{"formula": "Sr2ZnO3 (strontium zinc oxide)", "sg": "#15", "xc": "r2SCAN", "Froehlich coupling parameter of the electron polaron": 2.03, "electron polaron binding energy Ep [meV]": 111, "electron polaron effective mass [m_0]": 0.56, "hole Fröhlich parameter αh": 5.51, "mean polar LO phonon energy [meV]": 53}
{"formula": "SrAgBiSe3 (strontium silver bismuth selenide)", "sg": "#11", "xc": "r2SCAN+rVV10 and r2SCAN", "Froehlich coupling parameter of the electron polaron": 1.33, "electron polaron binding energy Ep [meV]": 27, "electron polaron effective mass [m_0]": 0.42, "hole Fröhlich parameter αh": 2.96, "Eb (hole polaron) [meV]": 62}